r2SCAN predicts that Zr2IrAl [P2_1/m] has an incompressibility of 129 GPa.
r2SCAN gives BaLaGe2 [Cmcm] an incompressibility of 43 GPa.